Simulation summary

Within r²SCAN, Al4GeO8 (C2/m) is found to have an electron density of states mass of 0.44 m_e, an effective density of conduction states at 300 K of 7.2e+18 per cm³, a distance to the next conduction band of 2.48 eV, a hole mass of 5.3 m_e, a hole density of states mass of 6.9 m_e and an effective density of valence states at 300 K of 4.5e+20 per cm³.
A (001) slab of Y₃Ru (Pnma) (top layer Ru, then Y) was studied in r²SCAN, where its surface energy equals 1.27 J/m².